Computed values

Calculations on SrIn2P2(0001) deposited on InP(111)B, fit 2 with r2SCAN+rVV10 with HSE06 band edges yield a valence offset (film less substrate) of 0.540 eV and a conduction offset (film less substrate) of 0.161 eV.
Calculations on F-43m GaSb(110) on Cmcm CaPtO3(110) with r2SCAN+rVV10 with HSE06 band edges yield a valence offset (film less substrate) of 0.99 eV and a conduction offset (film less substrate) of -1.51 eV.